First-principles data

ZrTaC₂ (R3̄m) by DFT (r2SCAN) → constant-volume heat capacity (Cv, 50 K) 11.2 J/(mol K), constant-volume heat capacity (Cv, 100 K) 31.2 J/(mol K), constant-volume heat capacity (Cv, 200 K) 57.6 J/(mol K), constant-volume heat capacity (Cv, 298 K) 74.0 J/(mol K), constant-volume heat capacity (Cv, 600 K) 91.6 J/(mol K), constant-volume heat capacity (Cv, 1000 K) 96.8 J/(mol K)
Tl₂RhF₆ (Fm3̄m), -1% uniaxial strain along [110] by PBEsol+DMFT → Sommerfeld coefficient γ 23.706 mJ/(mol K²)